Simulation summary

trigonal BiZnMg (P$\bar{3}$m1) was studied in r2SCAN+rVV10, where its bulk modulus equals 37 GPa.
CsFeNpS3 (Cmcm) was studied in r2SCAN+rVV10, where its energy of formation equals -1.5 eV/atom.
Within r²SCAN, tetragonal Al$_{2}$Ga$_{2}$Nd (I4/mmm) is found to have a permittivity at 633 nm (ε1) of -4.2 and a permittivity at 633 nm (ε2) of 26.
hexagonal GaNi$_{6}$Nb (P$\bar{6}$m2) was studied in r²SCAN, where its width of hyperbolic range equals 0.00 eV and its mean interband ε2 from 800 to 2500 nm equals 55.
Within PBEsol on HSE06 bands, conduction electrons in ordered Hf$_{0.5}$Zr$_{0.5}$O$_{2}$ (P$\bar{1}$) is found to have a highest phonon energy of 100 meV.
Within r²SCAN, the tetragonal GaInZnGeN$_{4}$(100) surface (I$\bar{4}$) is found to have a surface energy of 1.8 J/m2.
tetragonal Pd$_{2}$SBr$_{2}$ (I4$_{1}$/amd) was studied in r2SCAN+rVV10, where its electron mass (in the ab plane) equals 1.4 m_e and its electron mass (along c) equals 0.71 m_e.
Within LDA, tetragonal AlMg (P4/mmm) is found to have a density of states within about 0.2 eV of the Fermi level of 0.401 states/eV per atom and a mean Fermi velocity of 11.87 10⁵ m/s.
The (110) surface of Ti4Ag3 (I4/mmm) (10.2 Å film) was studied in PET-OMat-S (machine-learned potential), where its surface energy equals 1.6 J/m2.
cubic ordered Hf$_{0.5}$Ti$_{0.5}$Ru (Fm$\bar{3}$m) was studied in r²SCAN, where its energy of formation equals -0.8 eV/atom.
AgAuIn2Te4 (P-42m) was studied in r2SCAN+rVV10, where its volume equals 34 Å³/atom.
CsAgMgTe2 (I-4m2) (on the lattice of CsAgCdTe2) was studied in r²SCAN, where its computed smallest direct gap equals 2.192 eV.
Within r²SCAN, orthorhombic Pt$_{3}$Co$_{13}$ (Amm2) is found to have a shear modulus of 94 GPa and a Young's modulus of 248 GPa.
Au(001) on NaCl(001) was studied in r2SCAN+rVV10, where its spacing equals 2.99 Å.
Tl5Br4I (C2/m) (+3% biaxial strain in the (001) plane) was studied in r²SCAN, where its mean electron mass equals 0.35 m_e.
Within GGA-PBEsol, monoclinic ZrBaAsPO$_{8}$ (Cm) (-0.8% isotropic strain within the (001) plane) is found to have an energy relative to the unstrained cell of 0.708 meV/atom and a mean in-plane stress, positive in tension of -0.917 GPa.
Within GGA-PBEsol, orthorhombic Ag$_{5}$Ni (Cmmm) is found to have a bulk modulus of 132 GPa.
rhombohedral Mn$_{3}$Rb$_{2}$Br$_{8}$ (R$\bar{3}$m) was studied in r2SCAN+U+rVV10, where its bulk modulus equals 20 GPa.
Within GGA-PBEsol, RbLuTe2 (P63/mmc) is found to have an elastic Debye temperature of 175.8 K.
hexagonal Pd$_{6}$SrGe$_{4}$ (P$\bar{6}$m2) was studied in r²SCAN, where its absorption of a small sphere in water (400 to 700 nm) equals 19 μm²/μm³ and its absorption of a small sphere in water (700 to 1350 nm) equals 5.9 μm²/μm³.
Within r²SCAN, Cu5Au2Al2 (C2/m) is found to have a states at the Fermi level per eV per atom of its element (Cu 3d) of 0.090, a states at the Fermi level per eV per atom of its element (Au 5d) of 0.093 and a states at the Fermi level per eV per atom of its element (Al 3p) of 0.44.
a LaOs$_{2}$ contact on InGaAs$_{2}$(110) was studied in r²SCAN, where its interface energy equals -1.16 J/m².
Within r2SCAN+SOC, electrons in NbVO5 (Pnma) is found to have a Seebeck coefficient at 900 K (doping 1e+18 per cm³) of -676 μV/K, a Seebeck coefficient at 900 K (doping 1e+19 per cm³) of -478 μV/K, a Seebeck coefficient at 900 K (doping 1e+20 per cm³) of -285 μV/K and a Seebeck coefficient at 900 K (doping 1e+21 per cm³) of -126 μV/K.
Within r2SCAN+SOC, orthorhombic VCu$_{2}$RbS$_{4}$ (Ama2) (remark: The undoped crystal's own electrons and holes change the coefficient by 10 μV/K or more up to 10¹⁸ per cm³ at 900 K, and the second set's often at heavier doping and lower temperature too. Those values hang on the gap, and on giving electrons and holes the same relaxation time. r2SCAN usually makes a gap too narrow) is found to have a undoped conductivity over relaxation time (a, 600 K) of 5.6e-05 ×10¹⁸ per Ω m s, a undoped conductivity over relaxation time (a, 900 K) of 0.0063 ×10¹⁸ per Ω m s, a undoped conductivity over relaxation time (b, 600 K) of 1.7e-05 ×10¹⁸ per Ω m s, a undoped conductivity over relaxation time (b, 900 K) of 0.0014 ×10¹⁸ per Ω m s, a undoped conductivity over relaxation time (c, 600 K) of 0.00010 ×10¹⁸ per Ω m s and a undoped conductivity over relaxation time (c, 900 K) of 0.011 ×10¹⁸ per Ω m s.
Within r2SCAN+rVV10, Sr<sub>6</sub>RhPd (Amm2) is found to have a bulk modulus of 21 GPa.
C12H12N10NiO4S2 (P-1) was studied in HSE, where its computed least direct gap equals 3.58 eV.
Within r²SCAN, tetragonal AlWTi$_{2}$ (P4/mmm) is found to have an energy of formation of -0.3 eV/atom.
Within r²SCAN, tetragonal TiAl (titanium aluminide) (I4$_{1}$/amd) is found to have an elastic constant (C11) of 160 GPa, an elastic constant (C12) of 154 GPa, an elastic constant (C13) of 49.0 GPa, an elastic constant (C33) of 256 GPa, an elastic constant (C44) of 76.7 GPa and an elastic constant (C66) of 162 GPa.
Within r2SCANh, monoclinic Mo$_{2}$CaO$_{7}$ (P2$_{1}$) is found to have an electronic permittivity of 2.70, a lowest optical vibration at Γ of 38 cm⁻¹ and a highest vibration at Γ, with the longitudinal shift of 1031 cm⁻¹.
The Sn$_{Ga}$-V$_{Ga}$ associate in monoclinic InGaZnO$_{4}$ (IGZO) (P2/m) (ordered mixed crystal) was studied in HSE (remark: the host may rearrange around Sn_Ga–v_Ga(+1)), where its transition level above valence band (+1/-2) equals 1.29 eV and its transition level below conduction band (+1/-2) equals 1.69 eV.
Within GGA-PBEsol, rhombohedral Al$_{4}$CdP$_{4}$Se (R3m) is found to have a computed smallest direct gap of 2.119 eV.
triclinic YSrF$_{5}$ (P$\bar{1}$) was studied in GW (G0W0 from HSE06), where its computed band gap equals 9.9 eV.